DFT results

[r²SCAN] Ag4ZnAl (space group Cmmm): calculated band gap = 0.00 eV
[r²SCAN] Pd₆SnTe (space group P4/mmm, no. 123): absorption of a small sphere in water (400 to 700 nm) = 15 μm²/μm³, absorption of a small sphere in water (700 to 1350 nm) = 3.8 μm²/μm³
[r2SCAN+rVV10] Sr₅PbSe₆ (space group C2/m, no. 12): energy above hull = 6 meV/atom, cohesive energy = 4.52 eV/atom, density = 5.12 g/cm³, formation energy with spin-orbit coupling = -2.076 eV/atom
[r²SCAN] Ba₈Pd₂PtIn (space group P2/m, no. 10): formation energy = -0.45 eV per atom
[vdW-DF] K₃BAsP (space group Cc, no. 9): hole mass (harmonic mean over directions) = 1.185 m_e, energy of mixing from K3BP2 and K3BAs2 in the C2/c structure = 0.245 meV/atom
[HSE06 + SOC] NaCuTe (space group P4/nmm), electrons: Seebeck coefficient at 300 K (doping 1e+18 per cm³) = -244 μV/K, Seebeck coefficient at 300 K (doping 1e+19 per cm³) = -90 μV/K, Seebeck coefficient at 300 K (doping 1e+20 per cm³) = -28 μV/K
[r²SCAN] Pd8InSn2 (space group C2/m), 119Sn Mössbauer spectrum: isomer shift against CaSnO3 or SnO2 (Sn) = 1.57 mm/s, quadrupole splitting (Sn) = -0.86 mm/s, field gradient Vzz (Sn) = 9.18 ×10²¹ V/m², field gradient's asymmetry (Sn) = 0.91
[HSE] AgZn₄ (space group I4/mmm, no. 139), (001) surface, 9.6 Å thick: work function = 4.09 eV